Calculated properties

We ran r2SCAN+rVV10 on a Sn(100) [I4₁/amd]/CaSc₂O₄(100) [Pnma] junction and found that its shortest distance across the interface is 2.19 Å and its interface dipole is 1.45 eV.

When Fm-3m BaS(100) on P3221 SiO2(10-11), fit 2 is calculated with r2SCAN+rVV10, the shortest distance across the interface is 2.10 Å.

When Pnma NiGe(011) on P21/c HfO2(10-1) is calculated with r2SCAN+rVV10, the shortest distance across the interface is 1.83 Å and the interface dipole is 0.91 eV.

We ran r2SCAN+rVV10 on a Nb₃Ge(111) [Pm3̄n]/SrAgP(0001) [P6₃/mmc] junction and found that its shortest distance across the interface is 2.39 Å and its interface dipole is -0.821 eV.

When Fm-3m CoSi2(110) on P63mc MgTe(11-20) is calculated with r2SCAN+rVV10, the shortest distance across the interface is 2.54 Å and the interface dipole is 0.346 eV.

We ran r2SCAN+rVV10 on an YSi₂(001) [I4₁/amd]/InGaSb₂(001) [P4̄m2] [zincblende (100)] junction and found that its shortest distance across the interface is 2.45 Å and its interface dipole is 0.22 eV.

We ran r2SCAN+rVV10 on Fm-3m Cu(110) on Cmc21 Ag2GeS3(100) and found that its shortest distance across the interface is 2.30 Å and its interface dipole is -0.61 eV.

When Pm-3m PrHg(110) on P3121 GeO2(10-10) is calculated with r2SCAN+rVV10, the shortest distance across the interface is 2.30 Å.

When a Pd₃S(001) [Cmcm]/AlN(112̄0) [P6₃mc] junction is calculated with r2SCAN+rVV10, the shortest distance across the interface is 2.12 Å.

When a CaMoO₄(112) [I4₁/a]/Si(111) [Fd3̄m] junction, coincidence cell 2 is calculated with r2SCAN+rVV10, the shortest distance across the interface is 1.70 Å.

We ran r2SCAN+rVV10 on F-43m SiC(100) on P-4m2 InGaAs2(100) [zincblende (110)] and found that its shortest distance across the interface is 1.83 Å.

We ran r2SCAN+rVV10 on Fm-3m Co2MnSi(110) on Fm-3m CaS(100) and found that its shortest distance across the interface is 2.40 Å and its interface dipole is 2.31 eV.

When an YSi₂(101) [I4₁/amd]/Ca₂Sn(001) [Pnma] junction is calculated with r2SCAN+rVV10, the shortest distance across the interface is 2.72 Å and the interface dipole is 1.87 eV.

We ran r2SCAN+rVV10 on a W(110) [Im3̄m]/MgO(100) [Fm3̄m] junction, coincidence cell 2 and found that its shortest distance across the interface is 2.32 Å and its interface dipole is 2.13 eV.

We ran r2SCAN+rVV10 on a LaPt₂(100) [Fd3̄m]/NbAs(001) [I4₁md] junction and found that its shortest distance across the interface is 2.58 Å.

When a TaP(101) [I4₁md]/SnF₃(100) [Fm3̄m] junction is calculated with r2SCAN+rVV10, the shortest distance across the interface is 1.96 Å and the interface dipole is -0.826 eV.